Computed values

Ga2Mn2Mg (space group P4/mbm) by r2SCAN meta-GGA -> width of the hyperbolic region 0.00 eV, average imaginary part of the interband relative permittivity (800–2500 nm) 42
Sn2In6Mg (space group P-3m1) by r2SCAN meta-GGA -> width of the hyperbolic region 0.00 eV, average imaginary part of the interband relative permittivity (800–2500 nm) 114
InZn2PdSr (space group Imm2) by r2SCAN meta-GGA -> width of the hyperbolic region 0.00 eV, average imaginary part of the interband relative permittivity (800–2500 nm) 42
TaNb12Au3 (space group Pmmm) by r2SCAN meta-GGA -> width of the hyperbolic region 0.00 eV, average imaginary part of the interband relative permittivity (800–2500 nm) 73